First-principles data

Sr₂AuNbO₆ (P2₁/c) | r2SCAN | calculated density: 6.86 g/cm3 | cohesive energy E_c: 5.38 eV atom⁻¹ | electronic density of states at the Fermi level N(E_F): 0.172 per eV per atom
Eu₂SiO₄ (C2/m) | PBE | calculated density: 6.61 g/cm3 | E_hull (compound itself excluded from the hull): -24 meV per atom | cohesive energy E_c: 5.91 eV atom⁻¹ [lab value: Eu2SiO4 (monoclinic, P21/c): density = 6.67 g/cm³ (single crystal, 293 K)]
KAu(SO₄)₂ (C2/c) | r2SCAN+rVV10 | calculated density: 4.42 g/cm3 | E_hull (compound itself excluded from the hull): -42 meV per atom | cohesive energy E_c: 4.17 eV atom⁻¹
KPdCl₃ (Pnma) | r2SCAN | calculated density: 3.53 g/cm3 | E_hull (compound itself excluded from the hull): 30 meV per atom | cohesive energy E_c: 3.08 eV atom⁻¹ | electronic density of states at the Fermi level N(E_F): 0.22 per eV per atom
Mn₃InC (Pm3̄m) | r2SCAN | calculated density: 7.10 g/cm3 | E_hull (compound itself excluded from the hull): -43 meV per atom | cohesive energy E_c: 4.05 eV atom⁻¹ | electronic density of states at the Fermi level N(E_F): 0.47 per eV per atom
Ba₃Ni₂O₄(PO₄)₂ (C2/m) | r2SCAN+U | calculated density: 4.87 g/cm3 | E_hull (compound itself excluded from the hull): 177 meV per atom
Rb₂KMoF₆ (Fm3̄m) | r2SCAN+U | calculated density: 3.72 g/cm3 | E_hull (compound itself excluded from the hull): -43 meV per atom [lab value: density = 3.92 g/cm³ (elpasolite, powder)]
Fe₂Ge (Cmcm) | r2SCAN | calculated density: 8.07 g/cm3 | E_hull (compound itself excluded from the hull): 128 meV per atom | cohesive energy E_c: 4.34 eV atom⁻¹ | electronic density of states at the Fermi level N(E_F): 0.57 per eV per atom
Mg2RhAu (P4/mmm) | PBEsol | calculated density: 9.222 g/cm3 | average distance from each atom to its closest neighbor: 2.745 angstrom | mean nearest-neighbour (NN) distance of rhodium for a coordination number of 8: 2.745 angstrom | mean nearest-neighbour (NN) distance of gold for a coordination number of 8: 2.745 angstrom
CuNiS2 (P42/mmc) | r2SCAN | calculated density: 4.73 g/cm3 | E_hull (compound itself excluded from the hull): 38 meV per atom | cohesive energy E_c: 3.97 eV atom⁻¹ | electronic density of states at the Fermi level N(E_F): 0.40 per eV per atom
Y2Pt3Ga (R-3m) | PBE | calculated density: 12.22 g/cm3 | E_hull (compound itself excluded from the hull): 47 meV per atom | cohesive energy E_c: 5.69 eV atom⁻¹ | electronic density of states at the Fermi level N(E_F): 0.51 per eV per atom
CaMnO3 (R-3c) | r2SCAN | calculated density: 4.63 g/cm3 | E_hull (compound itself excluded from the hull): 13 meV per atom | cohesive energy E_c: 5.38 eV atom⁻¹